First-principles data

According to DFT (PBEsol), bcc iron has a cell volume of 21.63 Å³, a number of atoms in the cell of 2 and a volume per atom of 10.81 Å³.

At the DFT (r2SCAN) level, Au3 In1 Sn1 (P2<sub>1</sub>/m) shows a cell volume (Z = 2) of 213.3 Å³.

At the SevenNet-0+D3(BJ) (machine-learned potential) level, LaAgSTe (P21/c) shows a cell volume of 388.0 Å³ and a number of atoms in the cell of 16.

At the DFT (r2SCAN) level, Fe1 Ga1 Sc4 (C2/c) shows a cell volume (24 atoms) of 492.6 Å³.